DFT results

With BEEF-vdW, we obtain for CaZnO2 (P3_121) a lowest optical phonon at the zone centre (negative if imaginary) of 35.00 cm⁻¹.
Calculations on Co2RhAl3 (Cmmm) (on the lattice of Ru2RhAl3) with DFT-PBEsol yield a lowest optical phonon at the zone centre (negative if imaginary) of 127.7 cm⁻¹.
Calculations on Hf4Cr (I4/m) with MACE-MPA-0 (machine-learned potential) yield a lowest optical phonon at the zone centre (negative if imaginary) of 38.56 cm⁻¹.
With DFT-PBEsol, we obtain for ordered TaAl1.5In0.5 (Fmmm) a lowest optical phonon at the zone centre (negative if imaginary) of 32.43 cm⁻¹.